DFT results

BaMnP2O8 (#12) by r2SCAN+U → G-modulus 51.6 GPa, modulus of elasticity 127 GPa, Poisson's ratio 0.23, theoretical density 4.05 g/cc, modulus of hydrostatic compression 67.2 GPa, universal elastic anisotropy (AU) 0.72
LaAsOSe2 (#129) by r2SCAN+rVV10 → exfoliation energy 31.3 meV Å⁻², exfoliation energy per atom 49 meV atom⁻¹, ionisation energy of the monolayer 5.77 eV, electron affinity of the monolayer 5.52 eV, overall nucleus-to-nucleus thickness of the 2D sheet 11.20 Å
Mn2LaO5(110) surface (#55), 2 O termination above Mn, La, 4 O, La, Mn, 2 O, Mn, 2 O, La and 4 O, from the bulk band edges by r2SCAN+U → surface ionization potential 5.72 eV
BeLiP (#194) by MACE-MPA-0 (machine-learned potential) (remark: doubtful: the cell is unstable against strain in DFT) → elastic stiffness coefficient c11 12.03 GPa, elastic stiffness coefficient c12 170.2 GPa, elastic stiffness coefficient c13 26.84 GPa, elastic stiffness coefficient c33 143.4 GPa, elastic stiffness coefficient c44 -9.46 GPa
CaLa2H8 (Immm) by r2SCAN → average Bader charge of Ca 1.52 e, average Bader charge of La 1.84 e, average Bader charge of H -0.65 e
Ba2FeNbO6 (Fm-3m) by r2SCAN+U → dω_max/dP 6.5 cm-1/GPa, Grüneisen constant of the highest-frequency vibration 1.40, minimum mode Grüneisen parameter γ_min (ω ≥ 50 cm-1) 0.54, bulk modulus (K) 165 GPa
Na2Rh (Fm-3m) by optPBE-vdW → formation energy from the elements 0.67 eV atom⁻¹
Cr3GeTe3 (#176) by r2SCAN → maximum atomic magnetic moment μ_max 3.13 μ_B, magnetisation μ0M 0.00 T, spin polarization ratio at the Fermi energy (absolute value) 0.00 %, energy of the lowest non-ferromagnetic order relative to the ferromagnetic state -44 meV per magnetic atom